First-principles data

## GaInSc$_4$N$_2$ in P-6m2
PBEsol results
volume of the unit cell: 128.5 Å³
number of formula units Z: 1
volume per atom: 16.06 Å³

## MoSc$_3$C$_4$ in Immm
r2SCAN results
volume of the unit cell: 191.0 Å³
number of atoms in the cell: 16

## TbCsS$_2$ in P6$_3$/mmc
r2SCAN+rVV10 results
volume of the unit cell (8 atoms): 230.1 Å³
volume per atom: 28.76 Å³

## Ga$_4$ScYN$_6$ in Cm
MACE-MPA-0 (machine-learned potential) results
volume of the unit cell: 310.7 Å³
number of formula units Z: 2

## Sr2MgWO6 in C2/m
r2SCAN results
volume of the unit cell (20 atoms): 247.4 Å³

## LaO2 in P42/mnm
r2SCAN results
volume of the unit cell (6 atoms): 98.67 Å³
volume per atom: 16.45 Å³

## Cd2AsP in P21/c
r2SCAN+rVV10 results
volume of the unit cell: 357.9 Å³
number of formula units Z: 4

## Te$_5$I$_2$ in R-3m
vdW-DF-cx results
volume of the unit cell (hexagonal axes, 21 atoms): 708.5 Å³

## NpPo$_2$ in P4/nmm
r2SCAN results
volume of the unit cell: 202.4 Å³
number of atoms in the cell: 6

## γ-Ag2WO4 in Fd-3m
optB88-vdW results
volume of the unit cell (Z = 8): 831.6 Å³

## V$_2$TiC in Cmcm
SevenNet-l3i5 (machine-learned potential) results
remark: doubtful: it relaxed to a cell whose proportions differ from the given one's by over 8%
volume of the unit cell: 182.9 Å³
number of atoms in the cell: 16
volume per atom: 11.43 Å³

## ReBa$_2$LiN$_4$ in P2$_1$/m
r2SCAN results
volume of the unit cell (Z = 2): 276.5 Å³

## Hf4CN in Imma
r2SCAN results
volume of the unit cell: 380.6 Å³
number of atoms in the cell: 24

## Ga5N4P in Imm2
r2SCAN results
volume of the unit cell (20 atoms): 256.8 Å³

## FeNaS$_2$O$_8$ in P-3m1
PBE+U results
volume of the unit cell (12 atoms): 159.0 Å³

## Cu$_2$Ta$_3$ in I4/mmm
optB86b-vdW results
volume of the unit cell (Z = 2): 156.2 Å³